formula; symmetry; case; method; remark; result
Rh3Pb2Se2; R-3m; -; DFT-r2SCAN; -; "bare Drude plasma energy 2.61 eV; lowest unscreened intraband plasma energy over electric-field directions 2.39 eV; lowest plasmon energy 14.71 eV; fraction of incident sunlight absorbed by an opaque specimen 48 %; luminous transmittance of a 10 nm thick film 30 %; width of the energy range where the principal components of Re ε differ in sign 0.00 eV"
MnNi₂Cu; #123; -; DFT-r2SCAN; -; "first-neighbor distance r(Ni–Cu) 2.45 Å; first-neighbor distance r(Mn–Ni) 2.49 Å"
C₁₅H₁₀F₂O; #2; -; r2SCAN+rVV10; -; "energy above hull (E_hull) 247 meV atom⁻¹; atomization energy per atom 5.32 eV/atom; density 1.50 g/cc"
HfZrAlSi; #38; (100) facet; DFT-PBEsol; -; specific surface energy 2.1 J/m²
LaPO4; P21/c; -; DFT-r2SCAN; of the electrons alone, at long wavelengths; optical birefringence 0.0592
Sn(100) on Ga₂O₃(0001) (corundum structure); -; -; r2SCAN+rVV10; this method failed a lab check: a work of adhesion's change between two substrates; "separation work 0.95 J/m²; effective work of adhesion min(W_sep, 2γ_metal) 0.95 J/m²; equilibrium wetting angle θ_eq 53 deg"
SrCu₂SiSe₄; #23; conduction-band electrons; HSE06 + SOC; -; "Seebeck coefficient at 600 K and a carrier concentration of 1e+18 cm⁻³ -458 μV/K; Seebeck coefficient at 600 K and a carrier concentration of 1e+19 cm⁻³ -264 μV/K; Seebeck coefficient at 600 K and a carrier concentration of 1e+20 cm⁻³ -101 μV/K"
C₁₆H₁₉NO; #2; -; r2SCAN+rVV10; -; cell volume per atom 9 Å3/atom